When K2TlPdF6 [C2/m] is calculated with DFT (r2SCAN), the total magnetic moment is 0.00 μB per formula unit.

When FePtCo2Mn8 [Pm, No. 6] is calculated with DFT-LDA (remark: doubtful: the run may have ended in a false, metastable or unconverged electronic or spin state), the total spin moment is 0.00 μB per formula unit.

We ran r²SCAN+U on Li2MnV(PO4)2F2 [P-1, No. 2] and found that its magnetic moment is 0.00 μB/formula unit.

When TaFe2 [I4/mmm, No. 139] is calculated with DFT (r2SCAN), the total magnetic moment per formula unit is 3.67 μB.

We ran DFT (r2SCAN) on La2ZnGaN2 [P4mm, No. 99] and found that its total spin moment per formula unit is 0.00 μB.

When LiAgNiF6 [P42nm] is calculated with r²SCANh, the magnetic moment is 0.00 μB/formula unit.

When NbMnGe [I4/mmm, No. 139] is calculated with DFT (r2SCAN), the magnetic moment is 2.57 μB per formula unit.

When NbSeI [R3m] is calculated with r²SCAN+rVV10 (remark: the magnetic order is undecided), the net moment per formula unit is 0.50 μB.

We ran hybrid DFT (HSE06) on TlInThF6 [Pm, No. 6] and found that its total magnetic moment per formula unit is 0.00 μB.

When Zr2V3Ni [P6_3/mmc, No. 194] is calculated with DFT (r2SCAN), the net moment per formula unit is 0.00 μB.

We ran r²SCAN+rVV10 on Eu3BrCl5 [P3m1, No. 156] and found that its magnetic moment per formula unit is 21.00 μB.

When MgSiF6 [R-3] is calculated with r²SCAN+rVV10, the total magnetic moment per formula unit is 0.00 μB.

We ran DFT (r2SCAN) on BaHo2PdO5 [P4/mbm] (remark: 4f moments left out) and found that its magnetic moment is 0.00 μB per formula unit.

When La2TiCrO7 [Cmc21] is calculated with DFT (r2SCAN) (remark: another spin order may be lower), the total magnetic moment per formula unit is 2.00 μB.

When Na3LiSi3B9 [R-3m] is calculated with r²SCAN+rVV10, the net magnetic moment is 0.00 μB/formula unit.

When CaNiPt3B [Cmmm, No. 65] is calculated with DFT (r2SCAN), the magnetic moment per formula unit is 0.00 μB.

When Cs2InCrI6 [Fm-3m] is calculated with DFT-LDA (remark: not the ground state), the total magnetic moment per formula unit is 3.0 μB.

We ran r²SCAN+rVV10 on MgCdTe2 [I-42d, No. 122] and found that its magnetic moment is 0.00 μB/formula unit.

We ran DFT (r2SCAN) on Pd3AgH4 [Fm-3m, No. 225] and found that its total magnetic moment is 0.00 μB per formula unit.

We ran r²SCAN+rVV10 on RuMoBr6 [P4_2/m, No. 84] (remark: the magnetic order is undecided) and found that its net magnetic moment is 2.0 μB/formula unit.

We ran DFT (r2SCAN) on TaBeSi [P6_3/mmc, No. 194] and found that its net magnetic moment is 0.00 μB/formula unit.

We ran DFT (PBE) on TiYAl2O6 [R32, No. 155] (remark: another spin order may be lower) and found that its total magnetic moment per formula unit is 1.0 μB.

When TaSi [Pnma, No. 62] is calculated with DFT (r2SCAN), the total magnetic moment per formula unit is 0.00 μB.

We ran DFT (r2SCAN) on AcPt2Si2 [I4/mmm, No. 139] and found that its total spin moment is 0.00 μB per formula unit.

When La4TcSi5O18 [P1] is calculated with DFT (r2SCAN), the total magnetic moment per formula unit is 1.00 μB.

We ran DFT (r2SCAN) on TlY6S4 [Cmcm, No. 63] and found that its total spin moment is 0.00 μB/formula unit.

We ran hybrid DFT (HSE06) on RbSrAlF6 [F-43m, No. 216] and found that its total magnetic moment per formula unit is 0.00 μB.

We ran r²SCAN+U on YNiNbO5 [P1, No. 1] and found that its total magnetic moment is 0.00 μB per formula unit.

When Ag3PS3 [R3m, No. 160] is calculated with r²SCAN+D4, the magnetic moment is 0.00 μB per formula unit.

When NpHO [R-3m, No. 166] is calculated with DFT (r2SCAN), the magnetic moment is 0.00 μB/formula unit.

We ran DFT (r2SCAN) on TaW3B4 [Imm2, No. 44] and found that its total magnetization is 0.00 μB per formula unit.

We ran r²SCAN+U on BiFeO4 [Cmmm, No. 65] and found that its magnetic moment per formula unit is 0.00 μB.